Computed values

We ran GGA-PBEsol on Cu4SnGe [Cmcm] and found that its volume of the conventional unit cell is 340.3 Å³, its number of atoms in the cell is 24 and its volume per atom is 14.18 Å³.
When spinel Sn3N4 [Fd-3m] is calculated with vdW-DF3-opt2, the volume of the conventional unit cell is 749.8 Å³ and the number of formula units Z is 8.
When Ta<sub>2</sub>ZnN<sub>4</sub> [Fd-3m] is calculated with HSE, the volume of the conventional unit cell (56 atoms) is 665.4 Å³.
When NaCl-type CeO is calculated with r²SCAN, the volume of the conventional unit cell (Z = 4) is 125.9 Å³.
When m-GaTe is calculated with r²SCAN+rVV10, the volume of the conventional unit cell (24 atoms) is 730.8 Å³.
When Ag<sub>3</sub>In<sub>2</sub>Ge<sub>2</sub> [C2/m] is calculated with PET-OMat-S (machine-learned potential) (remark: doubtful), the volume of the conventional unit cell is 286.1 Å³ and the number of atoms in the cell is 14.
We ran revTPSS on CoS<sub>2</sub> [Pa-3] and found that its volume of the conventional unit cell (12 atoms) is 164.0 Å³.
We ran r²SCAN on ScKS<sub>2</sub> [R-3m] and found that its volume of the conventional unit cell (hexagonal axes) is 276.8 Å³, its number of formula units Z is 3 and its volume per atom is 23.07 Å³.
When cubic In<sub>2</sub>CdS<sub>4</sub> is calculated with PET-OMat-S (machine-learned potential), the volume of the conventional unit cell (56 atoms) is 1339 Å³.
We ran CHGNet 0.3.0 (machine-learned potential) on NbP [P-6m2] and found that its volume of the conventional unit cell is 32.32 Å³ and its number of atoms in the cell is 2.
When Zn<sub>4</sub>AtI<sub>7</sub> [Cm] is calculated with LDA, the volume of the conventional unit cell is 737.7 Å³ and the number of atoms in the cell is 24.
We ran r²SCAN on Cu<sub>2</sub>LaF<sub>6</sub> [C2/m] and found that its volume of the conventional unit cell (18 atoms) is 265.7 Å³.
We ran r²SCAN+D3(BJ) on ZrSe2 [R-3m] and found that its volume of the conventional unit cell (hexagonal axes, Z = 3) is 236.0 Å³.
We ran r²SCAN+rVV10 on ThNaRbSe<sub>3</sub> [P2<sub>1</sub>/m] and found that its volume of the conventional unit cell is 366.4 Å³, its number of formula units Z is 2 and its volume per atom is 30.53 Å³.
When BiScCa<sub>2</sub>O<sub>6</sub> [Fm-3m] is calculated with vdW-DF3-opt1, the volume of the conventional unit cell is 543.2 Å³ and the number of formula units Z is 4.
We ran PET-OMat-S (machine-learned potential) on Bi<sub>2</sub>Sr<sub>2</sub>O<sub>7</sub> [C2/m] and found that its volume of the conventional unit cell (Z = 2) is 445.8 Å³.
We ran r²SCAN on La7Ag3 [P63mc] and found that its volume of the conventional unit cell is 658.4 Å³, its number of atoms in the cell is 20 and its volume per atom is 32.92 Å³.
We ran GGA-PBEsol on K2Li2PbO4 [C2/m] and found that its volume of the conventional unit cell is 242.2 Å³, its number of atoms in the cell is 18 and its volume per atom is 13.45 Å³.
We ran rVV10 on SnAs<sub>2</sub>Te<sub>4</sub> [R-3m] and found that its volume of the conventional unit cell (hexagonal axes, Z = 3) is 643.3 Å³.
We ran GGA-PBEsol on Heusler AlVNi<sub>2</sub> and found that its volume of the conventional unit cell is 188.2 Å³ and its number of formula units Z is 4.
We ran GGA-PBE on Li<sub>2</sub>GeSeS<sub>2</sub> [Cc] and found that its volume of the conventional unit cell (24 atoms) is 527.8 Å³.
We ran MACE-MPA-0 (machine-learned potential) on MgCu2Zn2O5 [R3m] and found that its volume of the conventional unit cell (hexagonal axes, Z = 3) is 364.6 Å³ and its volume per atom is 12.15 Å³.
We ran GGA-PBEsol on PtRu<sub>2</sub>Ti [P4/mmm] and found that its volume of the conventional unit cell (Z = 1) is 56.12 Å³ and its volume per atom is 14.03 Å³.
We ran r²SCAN on TcO<sub>5</sub>S [C2/c] and found that its volume of the conventional unit cell (28 atoms) is 338.5 Å³.